DFT results

r²SCAN+rVV10 shifted to the HSE06 gap predicts that CsTaS3 (Pnma) has a refractive index n (λ → ∞) of 2.38, an electronic contribution to the dielectric constant of 5.66, a n(589 nm) of 2.66, a long-wavelength birefringence of 0.271, a refractive-index anisotropy at 589 nm of 0.411 and a lowest photon energy with direct absorption coefficient α_dir ≥ 1 μm⁻¹ of 2.32 eV.